crystal	space group	functional	unit cell volume [Å³]	number of formula units Z
tetragonal calcium scandium silicide (CaSc$_{2}$Si$_{2}$)	I4/mmm, tetragonal	DFT-r2SCAN	226.9	2